{"compound": "S", "space_group": "P2_12_12_1, #19", "method": "r²SCAN+rVV10", "elastic modulus c11 [GPa]": 23.9, "elastic modulus c12 [GPa]": 6.2, "elastic modulus c13 [GPa]": 4.6, "elastic modulus c22 [GPa]": 15.0, "elastic modulus c23 [GPa]": 7.6, "elastic modulus c33 [GPa]": 13.5}
{"compound": "Y12Co5Al", "space_group": "Immm, #71", "method": "r²SCAN", "elastic modulus c44 [GPa]": 35.5, "elastic modulus c55 [GPa]": 31.6, "elastic modulus c66 [GPa]": 29.9}
{"compound": "CaZrN2", "space_group": "R-3m", "method": "r²SCAN", "elastic modulus c11 [GPa]": 381, "elastic modulus c12 [GPa]": 89.1, "elastic modulus c13 [GPa]": 72.2, "elastic modulus c33 [GPa]": 350, "elastic modulus c44 [GPa]": 117, "elastic modulus c14 [GPa]": 1.6}
{"compound": "LaNi3ZnAl", "space_group": "P2/m, #10", "method": "r²SCAN", "elastic modulus c46 [GPa]": -8.6}